DFT results

Q: What does r2SCAN meta-GGA give for quaternary Heusler MnCoNiSn (F-43m)?
A: The r²SCAN fraction of the positive part of CTE(300 K) compensated by modes with γi < 0 is 0.00 %, the r2SCAN full-QHA average linear CTE at 300 K is 11.6 10⁻⁶/K and the tensile modulus × squared mean CLTE (300 K, r2SCAN) is 24.1 J/(m³ K²).

Task: estimate the r2SCAN meta-GGA result for Fe2 Ni1 (Cmcm).
Answer: r²SCAN fraction of the positive part of CTE(300 K) compensated by modes with γi < 0 0.00 % and r2SCAN full-QHA average linear CTE at 300 K 10.1 10⁻⁶/K